Computed values

With r²SCAN, we obtain for cubic BiCoTi (F-43m) a position of the strongest Raman peak of 239 1/cm, an area % of the strongest Raman peak of 83, a Raman scattering efficiency of the most intense mode of 12000 ×10⁻⁹ per cm per sr, a Raman efficiency (total) of 14000 ×10⁻⁹ per cm per sr and an average electronic dielectric constant of 20.41.
Calculations on Fm-3m Rh2P(110) on Pnma LaCrO3(100) with r2SCAN+rVV10 yield a shortest interatomic distance across the interface of 2.02 Å and an interfacial dipole of 0.45 eV.
Calculations on hexagonal Al3C5Zr3 (P63/mmc) with r²SCAN yield a reflectivity (450 nm) of 33 %, a reflectivity (550 nm) of 26 %, a reflectivity (633 nm) of 32 % and a reflectivity (650 nm) of 35 %.
With r²SCAN, we obtain for monoclinic Al11RhY (C2/m) a product of resistivity and electron mean free path along the least favourable axis of 18.0 ×10⁻¹⁶ Ω m².
With r²SCAN, we obtain for a randomly mixed alloy of Y0.5La0.5PtAl (Pnma) a mixing energy of 10.7 meV/atom, an enthalpic interaction parameter of 0.128 eV per shared site, a mass per unit volume of 8.99 g/cm³ and an excess volume relative to Vegard's law of 0.1 %.
With HSE, we obtain for a (010)-oriented surface of orthorhombic Ag2O3 (Fdd2) (top layer O, then Ag, from the bulk band edges) a valence band maximum below the vacuum level of 7.56 eV.
With r2SCAN+U+rVV10, we obtain for triclinic Cl4LiNi (P-1) an energy above the ground-state hull of 102 meV/atom and a mass per unit volume of 2.92 g/cm³.
With r2SCAN+rVV10, we obtain for ScInTe2 (R-3m) an E_f of -0.99 eV atom⁻¹.
Calculations on the F(i) defect in ε-Bi2O3 with r2SCAN, against HSE06's band edges yield a donor ionisation energy (EC − ED) of 2.48 eV, a deepest defect level measured from the nearest band edge of 0.79 eV and an acceptor CTL w.r.t. VBM of 0.79 eV.
With r2SCAN+rVV10, we obtain for a film of F-43m LiAlGe (110) on Imma Zn2SnO4 (010) [spinel (110)] a work of separation of 2.77 J/m², a shortest interatomic distance across the interface of 1.78 Å and an interfacial dipole of -0.16 eV.
With r²SCAN, we obtain for monoclinic Lu4OS3Te3 (C2) a mass per unit volume of 7.303 g/cm³, an average nearest-neighbor distance of 2.564 Å, a cell length a of 6.432 Å, a lattice parameter b of 13.60 Å, a unit-cell parameter c of 6.374 Å and an angle between the a and c axes of the conventional cell of 103.0 °.
Calculations on cubic Bi2Pt (Fm-3m) with WC+SOC (remark: doubtful) yield a ⟨vF⟩ of 6.904 10⁵ m/s.
Calculations on amorphous Ni67Ir22Ta11 with r²SCAN (remark: a learned potential made the glass; some cells are partly ordered) yield a harmonic cV at 500 K of 0.240 J/(g K) and a harmonic cV at 600 K of 0.242 J/(g K).
With r²SCAN, we obtain for Y3Ge7 (Cmmm) a magnetization M of 0.00 μ_B/atom.
With HSE06 with spin–orbit coupling, we obtain for orthorhombic As3Ga3In2S3 (Pmm2) an undoped conductivity σ divided by scattering time τ at 900 K of 0.00011 ×10¹⁸ per Ω m s.
Calculations on orthorhombic AlInY3 (Cmcm) with r²SCAN yield a DOS(EF) of 0.57 per eV per atom.
With r²SCAN, we obtain for HfCo6Zn6 (Immm) a DOS(EF) of 0.42 per eV per atom.
With r²SCAN, we obtain for half-Heusler PdSbY a static dielectric constant ε0 of 18.0.
With HSE, we obtain for triclinic MoNb2O8 (P1) an electronic part of the relative permittivity (εel) of 4.48, an optical refractive index of 2.12, an optical anisotropy Δn of 0.160, a reflectance in the transparent region below the gap of 0.128 and an electronic dipole polarizability of 19.9 Å³ per formula unit.
Calculations on K4BiPu3O12 (I4/mmm) with r²SCAN yield an atomic volume of 15.8 Å3/atom.
With r2SCAN+rVV10 with HSE06 band edges, we obtain for interstitial Mg in Mg3HgSe4 (Pmn21) (in the growth that favours it most) (remark: further charges may be stable) a formation energy (charge +2, Fermi level at VBM) of -0.91 eV, a formation energy (charge +1, Fermi level at VBM) of 0.34 eV and a formation energy (charge 0, Fermi level at VBM) of 1.71 eV.
Calculations on the As(Se) defect (site 2 of 2) in orthorhombic Cd2Hg3S3Se2 (Imm2) (1 of 6 replaced) with GGA-PBEsol yield a ΔE_sub of 1.65 eV.
Calculations on cubic TaTe4Tl3 (I-43m) with r2SCAN+rVV10 yield a mass per unit volume of 7.61 g/cm³, an energy relative to competing phases of 14 meV/atom and a cohesive energy Ec of 3.53 eV atom⁻¹.
With r²SCAN, we obtain for BaAu2Si (I41/amd) an atomic volume of 28.9 Å3/atom.
Calculations on monoclinic AlHS2 (Pm) with HSE yield a computed lowest direct bandgap of 4.85 eV and a computed band gap with SOC of 4.63 eV.
With optB86b-vdW, we obtain for rhombohedral AgBa2Si (R3m) an atomic volume of 39.0 Å3/atom.
Calculations on N substituting for O (site 1 of 2) in SrBiO3 (R3) (4.17% N) with HSE (remark: doubtful) yield a computed largest energy gap near the Fermi level of 1.316 eV.
Calculations on BaGa2O4 (Pnma) with SevenNet-0 (machine-learned potential) (remark: without LO-TO splitting) yield a maximum zone-center phonon frequency (no LO-TO splitting) of 581 1/cm.
With HSE06 with spin–orbit coupling, we obtain for monoclinic S6ScY3 (P21/m) an intrinsic thermopower at 900 K with a scattering rate proportional to the density of states of -220 μV/K.
Calculations on a (001)-oriented surface of orthorhombic Al2S4Sr (Fddd) (top layer a half-occupied layer of Sr, then S, from the bulk band edges) with r²SCAN yield a valence band maximum below the vacuum level of 4.76 eV.
With GGA-PBEsol, we obtain for CaP4 (P21/c) an E_f of -0.49 eV atom⁻¹.
With r²SCAN, we obtain for Mn3Al10 (P63/mmc) a largest spin magnetic moment in an atom-centered sphere of 2.35 μ_B and an E(best non-AM order) − E(best AM order) of -112 meV per magnetic atom.